First-principles data

RhKCs2Cl6 (Fm-3m, no. 225) was studied in HSE06, where its calculated smallest direct gap equals 3.448 eV and its hole mass (harmonic mean over directions) equals 4.087 m_e.
diiridium trisulfide (Ir2S3) (Pbcn, no. 60) (for T = 300 K) was studied in r2SCAN, where its median free path (heat carriers) equals 130 nm, its median speed (heat carriers) equals 2.9 km/s and its median lifetime (heat carriers) equals 49 ps.
Ti2Ge (I4/mcm) was studied in r2SCAN, where its elastic constant (C11) equals 247 GPa, its elastic constant (C12) equals 87.8 GPa, its elastic constant (C13) equals 75.3 GPa, its elastic constant (C33) equals 281 GPa, its elastic constant (C44) equals 120 GPa and its elastic constant (C66) equals 87.0 GPa.
PtIr3V2 (Cmmm, no. 65) was studied in r2SCAN, where its electrons per atom (filled shells, V 3d) equals 3.8, its band centre from the Fermi level (filled shells, V 3d) equals -2.44 eV, its electrons per atom (filled shells, Ir 5d) equals 7.9, its band centre from the Fermi level (filled shells, Ir 5d) equals -3.57 eV, its electrons per atom (filled shells, Pt 5d) equals 8.8 and its band centre from the Fermi level (filled shells, Pt 5d) equals -4.54 eV.
Ga2Ir2Na (P4/mbm, no. 127) was studied in r2SCAN, where its states at the Fermi level per eV per atom of its element (Ir 5d) equals 0.34, its states at the Fermi level per eV per atom of its element (Ga 4s) equals 0.019 and its states at the Fermi level per eV per atom of its element (Ga 4p) equals 0.14.
Electron transport in Ba2SiTe4 (P2_1/m, no. 11) was studied in HSE06 + spin-orbit coupling, where its highest power factor over relaxation time (300 K) equals 7.1 ×10¹⁰ W/(m K² s), its highest power factor over relaxation time (600 K) equals 14 ×10¹⁰ W/(m K² s) and its highest power factor over relaxation time (900 K) equals 19 ×10¹⁰ W/(m K² s).
VCa4F10 (C2/m, no. 12) was studied in r2SCAN+U, where its Neel temperature equals 4.9 K, its mean field temperature equals 11 K, its Curie Weiss temperature equals 1.2 K, its magnon bandwidth equals 2.9 meV and its fastest magnon speed equals 0.57 km/s.
Mn2GaCr3O8 (R-3m) was studied in r2SCAN+U, where its nearest neighbours (Ga–O) equals 1.99 Å, its nearest neighbours (Cr–O) equals 2.00 Å and its nearest neighbours (Mn–O) equals 2.04 Å.
GaNbO4 (Pnc2) was studied in r2SCAN (remark: signs depend on the cell's orientation), where its second-harmonic coefficient (d33) equals -3.52 pm/V, its second-harmonic coefficient (d31) equals -0.58 pm/V and its second-harmonic coefficient (d32) equals -0.22 pm/V.
Within r2SCAN+rVV10 with HSE06 band edges, Cl substituting for O in Te2O3F2 (P-1, no. 2) (2i site, fractional coordinates 0.01, 0.87, 0.7, growth regime where this defect forms most readily) (remark: further charges may be stable) is found to have a formation energy with Fermi level in mid gap of 1.17 eV.
Ba2TaMoO6 (Fm-3m) was studied in r2SCAN+U, where its distance to the next valence band of its spin equals 0.43 eV.
Within r2SCAN+rVV10, CuTe3 (R-3m) is found to have a field gradient Vzz (Cu) of 0.27 ×10²¹ V/m², a field gradient's asymmetry (Cu) of 0.00, a quadrupole coupling size (Cu) of 1.45 MHz and a highest NQR line (Cu) of 0.723 MHz.
V4O5F7 (P1, no. 1) was studied in HSE06, where its sizes of the largest moments within atomic spheres (V) equals 0.77 μB and its sizes of the largest moments within atomic spheres (O) equals 0.13 μB.
Within r2SCAN + spin-orbit coupling, CrMnAu2 (I-4m2) is found to have an orbital moments (spins along c, Cr) of -0.032 μB.
Within r2SCAN, Al3TiTh2 (R-3m, no. 166) is found to have a bulk modulus of 87 GPa.
Within r2SCAN+rVV10, P4/mmm MnPd(001) on Fm-3m Ar(100) is found to have a shortest distance across of 3.37 Å and an interface dipole of 0.49 eV.
In7P5As2 (R3m, no. 160) was studied in SevenNet-l3i5+D3(BJ) (machine-learned potential) (remark: without LO-TO splitting), where its top optical phonon equals 343 cm-1.
Within r2SCAN+U with the gap of HSE06, with independent particles, Mo2V2O11 (C2/m, no. 12) is found to have a film's extinction coefficient k at 248 nm of 1.48 and a film's refractive index n at 248 nm of 2.76.
GaTi3N2 (P63/mmc) (species: N2) was studied in r2SCAN, where its mean energy to give off all its N2 equals 7.88 eV per molecule and its mass that it can give off as N2 equals 11.6 %.
CrCuKF6 (P2_1/c, no. 14) was studied in r2SCAN+U and HSE06, where its highest polar longitudinal frequency equals 643 cm-1.
Within optPBE-vdW, Cu3Au4(1 0 0) (I4/mmm, no. 139) (7.3 Å thin film) (remark: doubtful: it includes the strain energy of another functional's geometry) is found to have a surface energy of 1.1 J/m2.
Mg substituting for Ca in calcium pyroselenite (CaSe2O5) (Pbca, no. 61) (in the growth limit that most favours this defect) was studied in r2SCAN with HSE06 band edges (remark: further charges may be stable), where its formation energy with Fermi level in mid gap equals 0.61 eV.
Sn2Ca2AsP (P4mm, no. 99) was studied in PET-OMAD-S (machine-learned potential), where its energy of formation equals -0.8 eV/atom.
magnesium tin nitride (MgSnN2) (Pna2_1, no. 33) was studied in r2SCAN with HSE06 band edges, where its p type limit above valence band equals 1.14 eV and its n type limit below conduction band equals -0.59 eV.